| Crystal | Symmetry | Method | Elastic stiffness constant C11 [GPa] | Elastic stiffness constant C12 [GPa] | Elastic stiffness constant C13 [GPa] | Elastic stiffness constant C33 [GPa] | Elastic stiffness constant C44 [GPa] | Elastic stiffness constant C66 [GPa] |
|---|---|---|---|---|---|---|---|---|
| Cr3FePd12 | P4/mmm | r²SCAN | 215 | 149 | 149 | 216 | 90.8 | 93.2 |